First-principles data

## Cd3MgSeTe3 [P3m1, no. 156]
r2SCAN results
electron effective mass: 0.14 m₀

## Rb2MgGeO4 [I-4]
PBEsol results
electron effective mass: 0.38 m₀

## SrPdSe2O6 [C2/c, no. 15]
r2SCAN results
electron effective mass: 4.20 m₀

## C14H15BrN2O2 [C2, no. 5]
r2SCAN+rVV10 results
electron effective mass: 17.00 m₀

## RbNaCdTe2 [I-4m2]
LDA results
electron effective mass: 0.13 m₀

## NpCuCsTe3 [Cmcm, no. 63]
r2SCAN+rVV10 results
electron effective mass: 4.10 m₀

## CaSnO3 [R-3]
r2SCAN results
electron effective mass: 0.40 m₀

## KAsTe2 [R3m, no. 160]
PBEsol+D3(BJ) results
electron effective mass: 0.12 m₀

## C6Al2Cl10N2S4 [P-1, no. 2], at 1 GPa
r2SCAN+D3(BJ) results
remark: doubtful
electron effective mass: 1.88 m₀

## Mg4BaO5 [C2/m, no. 12]
PBEsol results
electron effective mass: 0.38 m₀

## Si2STe2Se [Cm]
rVV10 results
electron effective mass: 0.45 m₀

## Li2HSbS4 [P1, no. 1]
LDA results
remark: doubtful
electron effective mass: 0.52 m₀

## SnPbAuI7 [P1]
r2SCAN results
remark: doubtful
electron effective mass: 0.75 m₀

## Zr2ON2 [P1, no. 1]
r2SCAN results
electron effective mass: 0.68 m₀

## Cu2CdSiSeTe3 [Cm]
r2SCAN+rVV10+SOC results
remark: doubtful
electron effective mass: 0.22 m₀

## Zn2BePbSe4 [P3m1, no. 156]
HSE06 results
electron effective mass: 0.91 m₀

## sodium hydrogen sulfate (NaHSO4) [P21/c, no. 14]
r2SCAN results
electron effective mass: 0.56 m₀

## TaRb3Te2S2 [Fmm2, no. 42]
r2SCAN+rVV10 results
electron effective mass: 1.10 m₀

## Hf2Na5F13 [C2/m, no. 12]
r2SCAN results
electron effective mass: 0.69 m₀

## PuYKCl6 [P-31c, no. 163]
r2SCAN+rVV10 results
electron effective mass: 3.30 m₀

## ilmenite-type zinc metatitanate
mBJ results
remark: doubtful
electron effective mass: 3.36 m₀

## trimeric TcOF4
r2SCAN+rVV10 results
electron effective mass: 49.00 m₀

## Eu3PbI8 [P3m1, no. 156]
r2SCAN+rVV10 results
electron effective mass: 0.45 m₀

## γ-lithium beryllium silicate
r2SCAN results
electron effective mass: 0.58 m₀

## ZrAg2K2S4 [C222, no. 21]
r2SCAN+rVV10 results
electron effective mass: 0.46 m₀

## VK2Cl6 [Immm, no. 71]
r2SCAN+U+rVV10 results
electron effective mass: 2.20 m₀

## Ge3Si [P-4m2], at 4 GPa
PBEsol results
remark: doubtful
electron effective mass: 0.39 m₀

## C4O2S4 [P21/c], at 1.5 GPa
r2SCAN+D3(BJ) results
electron effective mass: 2.93 m₀

## BiCa4SbS [Cmcm, no. 63]
r2SCAN+rVV10 results
electron effective mass: 0.37 m₀

## NbZrO4 [C2/m, no. 12]
r2SCAN results
electron effective mass: 1.50 m₀

## antiperovskite Mg3NBi
r2SCAN results
electron effective mass: 0.22 m₀

## mercury sulfide (HgS) [Pmn21, no. 31]
r2SCAN+rVV10 results
electron effective mass: 0.24 m₀
lab value: HgS (zinc blende, F-43m): electron mass = 0.05 m_e